optPBE-vdW gives KS (No. 194) a unit cell volume of 242.5 Å³ and a number of atoms in the cell of 8.
HSE06 predicts that Cs<sub>5</sub>KH<sub>4</sub>F<sub>2</sub> (No. 12) has a volume of the unit cell of 704.3 Å³ and a number of formula units Z of 2.
r²SCAN-L predicts that chalcopyrite ZnGeAs<sub>2</sub> (No. 122) has a volume of the conventional unit cell (16 atoms) of 366.1 Å³.
vdW-DF3-opt2 predicts that α-TeO2 (P41212) has a unit-cell volume (Z = 4) of 175.3 Å³.
PBE+D3(BJ) gives WReS<sub>4</sub> (No. 8) a unit cell volume of 205.6 Å³ and a number of formula units Z of 2.
rev-vdW-DF2 predicts that Zr2V2PtSe10 (P3m1) has a cell volume V (15 atoms) of 334.2 Å³.
r2SCAN predicts that SrBCF (Cmce) has a unit cell volume (32 atoms) of 424.0 Å³.
PBE predicts that zinc-blende CdTe (F-43m) has a cell volume of 290.4 Å³ and a number of atoms in the cell of 8.
PBEsol gives WAl<sub>4</sub> (No. 87) a unit cell volume (10 atoms) of 151.1 Å³.
PBEsol gives TlGaPAs (No. 119) a unit cell volume of 793.1 Å³ and a number of atoms in the cell of 32.
PBEsol gives Nb<sub>6</sub>Ga<sub>2</sub>C (No. 123) a cell volume (9 atoms) of 142.2 Å³.
PBEsol gives FeInF<sub>6</sub> (No. 148) (remark: not the ground state; doubtful: two programs disagree under PBEsol) a unit cell volume (hexagonal axes, 24 atoms) of 339.1 Å³.
PBEsol gives AgIn<sub>2</sub> (No. 139) a volume of the unit cell of 129.2 Å³ and a number of formula units Z of 2.
LDA gives CuPTe3 (Cmc21) a cell volume (20 atoms) of 515.8 Å³.
SevenNet-0 (machine-learned potential) gives Mn2Al3Ga3 (C222) a volume of the conventional unit cell (16 atoms) of 228.2 Å³ and a volume per atom of 14.26 Å³.
BEEF-vdW predicts that K3SbS4 (Cmc21) has a unit cell volume of 1000 Å³ and a number of atoms in the cell of 32.
PBEsol predicts that CsCl-type RuTi has a volume of the conventional unit cell of 28.22 Å³ and a number of formula units Z of 1.
PET-OMAD-S (machine-learned potential) gives Mg<sub>2</sub>Ir<sub>2</sub>Li<sub>3</sub>Zn (No. 21) a conventional cell volume (Z = 2) of 226.6 Å³.
r2SCAN gives CrGe<sub>3</sub> (No. 136) a volume of the conventional unit cell of 270.2 Å³, a number of atoms in the cell of 16 and a volume per atom of 16.89 Å³.
LDA gives ZnGePAs (I212121) a volume of the conventional unit cell (Z = 4) of 335.2 Å³.
r²SCAN+D3 predicts that S<sub>3</sub>O<sub>4</sub>Cl<sub>4</sub> (No. 1) has a cell volume V of 266.1 Å³, a number of atoms in the cell of 11 and a volume per atom of 24.19 Å³.
r²SCAN+rVV10 predicts that Na<sub>2</sub>AgGdBr<sub>6</sub> (No. 5) has a unit-cell volume (Z = 2) of 591.4 Å³.
HSE06+D3 gives Hf<sub>3</sub>Br<sub>2</sub>Cl<sub>4</sub> (No. 156) a unit cell volume of 201.7 Å³ and a number of atoms in the cell of 9.
CHGNet 0.3.0 (machine-learned potential) gives Hf<sub>6</sub>Co<sub>4</sub>Cu<sub>5</sub>Au (No. 38) a unit cell volume (Z = 2) of 508.1 Å³ and a volume per atom of 15.88 Å³.
PBEsol predicts that AuIn (Pm-3m) has a cell volume of 39.95 Å³ and a number of atoms in the cell of 2.
r2SCAN gives Li<sub>2</sub>BiIO<sub>6</sub> (No. 148) a unit cell volume (hexagonal axes, Z = 3) of 363.9 Å³.
LDA predicts that barium hexafluorostannate (R-3) has a cell volume (hexagonal axes) of 327.4 Å³ and a number of atoms in the cell of 24.
sX-LDA predicts that Sr<sub>2</sub>ZnO<sub>3</sub> (No. 164) has a cell volume of 81.90 Å³, a number of formula units Z of 1 and a volume per atom of 13.65 Å³.
PBE0 gives Ca<sub>18</sub>Mg<sub>5</sub>PtO<sub>24</sub> (No. 1) a unit-cell volume of 614.4 Å³ and a number of formula units Z of 1.
r²SCAN+rVV10 predicts that Ge<sub>10</sub>Se<sub>3</sub> (No. 204) has a unit cell volume (52 atoms) of 1190 Å³ and a volume per atom of 22.88 Å³.
optPBE-vdW predicts that SrCaAg (I4mm) has a conventional cell volume of 204.3 Å³ and a number of atoms in the cell of 6.
rev-vdW-DF2 predicts that Ca<sub>2</sub>CuO<sub>2</sub>Cl<sub>2</sub> (No. 139) has a unit cell volume of 222.6 Å³ and a number of atoms in the cell of 14.